Within PBEsol, Zn₄HgSeTe₄ (space group P1) (+1.6% biaxial strain in the (001) plane) is found to have a hole effective mass (harmonic mean over directions) of 0.124 m0, an E_strained − E_unstrained of 3.237 meV/atom and a mean in-plane stress (negative in compression) of 1.197 GPa.
C₁₈H₁₂N₂S₂ (space group C2) was studied in PBEsol+D3, where its hole effective mass (harmonic mean over directions) equals 2.560 m0.
Within r²SCAN-L, CdMg₂S₂Se (space group R3m) is found to have a hole effective mass (harmonic mean over directions) of 0.511 m0.
KTlI₂ (space group R3m) was studied in WC, where its hole effective mass (harmonic mean over directions) equals 1.202 m0, its Voigt–Reuss–Hill shear modulus equals 5.52 GPa, its VRH Young's modulus equals 14.74 GPa, its elastic stiffness constant C11 equals 18.20 GPa and its elastic stiffness constant C12 equals 11.10 GPa.
Within WC, CaZnSiGeN4 (space group I-4) (remark: doubtful) is found to have a hole effective mass (harmonic mean over directions) of 3.959 m0.
V₄I₅Br₃ (space group Cm) was studied in r²SCAN+D3(BJ) (remark: not the ground state; doubtful), where its hole effective mass (harmonic mean over directions) equals 3.494 m0.
Within r²SCAN, Pb₃HgZnS₅ (space group R3m) is found to have a hole effective mass (harmonic mean over directions) of 0.382 m0.
Within r²SCAN+rVV10, C₃H₃BrN₂O₃ (space group P2₁/m) (remark: doubtful) is found to have a hole effective mass (harmonic mean over directions) of 2.674 m0.
Within optB88-vdW, a two-dimensional (2D) nanosheet of Hf₂PtS₃Se₃ (space group Cm) (1 layer) is found to have a hole effective mass (harmonic mean over directions) of 0.274 m0.
KNaSr2Cl6 (space group R3) (+2.25% uniaxial strain along [11-20], other dimensions held) was studied in HSE06 (remark: doubtful), where its hole effective mass (harmonic mean over directions) equals 1.754 m0.
Within HSE06, La₄AlSiNO₈ (space group P2₁/c) (remark: doubtful) is found to have a hole effective mass (harmonic mean over directions) of 3.297 m0.
Within LDA, a sheet of Bi2STeI2 (space group Pm) (2 layers) is found to have a hole effective mass (harmonic mean over directions) of 0.723 m0.
Within r²SCAN+D4, CaCdSi₂N₄ (space group I4̄) is found to have a hole effective mass (harmonic mean over directions) of 1.235 m0.
SrCa₂O₃ (space group P3̄m1) was studied in LDA, where its hole effective mass (harmonic mean over directions) equals 0.821 m0.
LaZrBiO₆ (space group P312) was studied in HLE17 (remark: doubtful), where its hole effective mass (harmonic mean over directions) equals 4.867 m0.
Within optB86b-vdW, Rb4NaInLi2Te4 (space group I-42m) is found to have a hole effective mass (harmonic mean over directions) of 0.637 m0.